Computed values

Boltzmann equation in r²SCAN run on Cs4CuAgP2 (#12), temperature: 300 finished: isotropic average of the lattice thermal conductivity tensor at room temperature (Boltzmann transport, r2SCAN meta-GGA) = 0.65 W/m·K